Formula; Space group; System; experiment; Theory; Remark; Result
hexagonal zirconium gallium nitride (Zr2GaN); P6_3/mmc; element: Ga; -; a learned potential, harmonic, at constant volume, without any electrons' part, on a structure that the potential relaxed and DFT didn't; -; MLIP harmonic CV(298 K) 85.2 J/(mol K)
orthorhombic hafnium manganese phosphide (Hf3Mn4P4); Immm; -; -; r2SCAN meta-GGA; -; "energy above the convex hull 76 meV atom⁻¹; cohesive energy 5.05 eV atom⁻¹; total DOS at the Fermi energy 0.55 per eV per atom; bare electronic specific heat coefficient γ 14.3 mJ/(mol K²); D_calc 9.34 g/cm3; formation energy with SOC -0.911 eV atom⁻¹"
RuGe; Pm-3m; -; -; DFT-LDA; -; "Cp at 300 K 47.52 J/(mol K); S at 298.15 K 60.00 J/(mol K)"
tetragonal barium iridium gallium phosphide (BaIr2GaP); I4mm; -; -; r2SCAN meta-GGA; -; "energy above the convex hull 0.0 meV atom⁻¹; cohesive energy 5.37 eV atom⁻¹; total DOS at the Fermi energy 0.20 per eV per atom; bare electronic specific heat coefficient γ 2.30 mJ/(mol K²); D_calc 9.97 g/cm3; formation energy with SOC -0.840 eV atom⁻¹"
tetragonal calcium rhodium germanide (CaRh4Ge6); I-42m; -; -; r2SCAN meta-GGA; -; "energy above the convex hull 22 meV atom⁻¹; cohesive energy 4.86 eV atom⁻¹; total DOS at the Fermi energy 0.17 per eV per atom; bare electronic specific heat coefficient γ 4.4 mJ/(mol K²); D_calc 7.66 g/cm3"
tetragonal yttrium rhodium telluride (Y5RhTe4); I4/mmm; -; -; r2SCAN+rVV10; -; "energy above the convex hull 67 meV atom⁻¹; cohesive energy 5.15 eV atom⁻¹; total DOS at the Fermi energy 0.47 per eV per atom; bare electronic specific heat coefficient γ 11.1 mJ/(mol K²); D_calc 6.29 g/cm3; formation energy with SOC -1.386 eV atom⁻¹"
orthorhombic copper platinum sulfide (Cu2PtS4); Imma; -; -; r2SCAN meta-GGA; -; "energy above the convex hull 43 meV atom⁻¹; cohesive energy 3.93 eV atom⁻¹; total DOS at the Fermi energy 0.39 per eV per atom; bare electronic specific heat coefficient γ 6.51 mJ/(mol K²); D_calc 6.23 g/cm3; formation energy with SOC -0.319 eV atom⁻¹"
amorphous Zr51La20Ta19Cu10; -; -; -; r2SCAN meta-GGA; "a learned potential made the glass; the alloy has partly unmixed"; "vibrational entropy at 300 K 5.28 k_B per atom; ZPE 20.8 meV atom⁻¹"
tetragonal CdGeAs2; P-4m2; -; CdGeAs2 (I-42d): heat capacity = 96 J/(mol K), standard entropy = 153 J/(mol K) (298 K, integrated from measured Cp, low-temperature calorimetry); r2SCAN meta-GGA; -; "lowest ω_opt(Γ) (< 0 if imaginary) 48.71 1/cm; mean coefficient of linear thermal expansion at T = 300 K 6.523 ppm/K; heat-capacity-weighted average of the mode Grüneisen parameters at 300 K 0.761; Cp at 300 K 95.36 J/(mol K); S at 298.15 K 151.28 J/(mol K)"
tetragonal intermetallic FePt9In2; P4/mmm; -; -; r2SCAN meta-GGA; -; "energy above the convex hull 0.0 meV atom⁻¹; cohesive energy 5.44 eV atom⁻¹; total DOS at the Fermi energy 0.65 per eV per atom; bare electronic specific heat coefficient γ 18.2 mJ/(mol K²); D_calc 18.01 g/cm3; formation energy with SOC -0.359 eV atom⁻¹"
orthorhombic intermetallic Sr2RhZn; Amm2; -; -; r2SCAN meta-GGA; -; "energy above the convex hull 53 meV atom⁻¹; cohesive energy 2.95 eV atom⁻¹; total DOS at the Fermi energy 0.47 per eV per atom; bare electronic specific heat coefficient γ 4.44 mJ/(mol K²); D_calc 5.04 g/cm3"
tetragonal Al2CoIr2HfTi2; P-4m2; -; -; PBEsol+DMFT; -; electronic specific heat coefficient 15.744 mJ/(mol K²)
Ca2PdZn3Ge4; P-4m2; -; -; r2SCAN meta-GGA; -; "energy above the convex hull 55 meV atom⁻¹; cohesive energy 3.26 eV atom⁻¹; total DOS at the Fermi energy 0.34 per eV per atom; bare electronic specific heat coefficient γ 8.1 mJ/(mol K²); D_calc 5.89 g/cm3"
double perovskite IrNd2LiO6; -; -; -; r2SCAN meta-GGA; -; "constant-volume heat capacity (Cv, 50 K) 35 J/(mol K); constant-volume heat capacity (Cv, 100 K) 83 J/(mol K); constant-volume heat capacity (Cv, 200 K) 159 J/(mol K); constant-volume heat capacity (Cv, 298 K) 197 J/(mol K); constant-volume heat capacity (Cv, 600 K) 234 J/(mol K); constant-volume heat capacity (Cv, 1000 K) 244 J/(mol K)"
MoCr5; C2/m; -; -; PBEsol+DMFT; -; electronic specific heat coefficient 11.682 mJ/(mol K²)
trigonal Nb3TiS4Se4; P3m1; -; -; PBEsol+DMFT; -; electronic specific heat coefficient 24.88 mJ/(mol K²)